compound & space group & theory & result \\
\hline
Tl3PS3 & R3m & DFT-PBEsol & elastic stiffness c13 21.18 GPa; elastic stiffness c33 40.40 GPa; elastic stiffness c44 3.84 GPa; polycrystalline Poisson's ratio ν (Hill average) 0.445; aggregate compressional wave velocity V$_{P}$ 2.076 km s⁻¹ \\
Cd$_{4}$SrO$_{5}$ & #87 & DFT-PBEsol & elastic stiffness c13 86.18 GPa; elastic stiffness c33 192.6 GPa; elastic stiffness c44 47.97 GPa; polycrystalline Poisson's ratio ν (Hill average) 0.321; aggregate compressional wave velocity V$_{P}$ 5.130 km s⁻¹; polycrystalline transverse sound velocity 2.635 km s⁻¹ \\
Cd$_{5}$HgZn$_{2}$Te$_{8}$ & #156 & DFT-PBEsol & elastic stiffness c13 28.28 GPa; elastic stiffness c33 78.66 GPa; elastic stiffness c44 12.59 GPa; polycrystalline Poisson's ratio ν (Hill average) 0.342; aggregate compressional wave velocity V$_{P}$ 3.212 km s⁻¹; polycrystalline transverse sound velocity 1.575 km s⁻¹ \\
VPd & #123 & DFT-PBEsol & elastic stiffness c13 155.7 GPa; elastic stiffness c33 357.7 GPa; elastic stiffness c44 135.8 GPa; polycrystalline Poisson's ratio ν (Hill average) 0.296; aggregate compressional wave velocity V$_{P}$ 6.149 km s⁻¹; polycrystalline transverse sound velocity 3.310 km s⁻¹ \\
Eu2PdCuP2 & P-6m2 & DFT (r2SCAN) & elastic stiffness c13 47.89 GPa; elastic stiffness c33 108.1 GPa; elastic stiffness c44 44.94 GPa; maximum local spin moment 6.766 μB; polycrystalline Poisson's ratio ν (Hill average) 0.261; aggregate compressional wave velocity V$_{P}$ 4.488 km s⁻¹ \\
Sn$_{3}$SeS$_{5}$ & #146 & optB88-vdW & elastic stiffness c13 17.50 GPa; elastic stiffness c33 31.06 GPa; elastic stiffness c44 10.92 GPa; polycrystalline Poisson's ratio ν (Hill average) 0.255 \\
SrZrP$_{2}$O$_{8}$ & #147 & DFT-PBEsol & elastic stiffness c13 32.47 GPa; elastic stiffness c33 93.85 GPa; elastic stiffness c44 46.98 GPa; polycrystalline Poisson's ratio ν (Hill average) 0.255; aggregate compressional wave velocity V$_{P}$ 5.837 km s⁻¹; polycrystalline transverse sound velocity 3.347 km s⁻¹ \\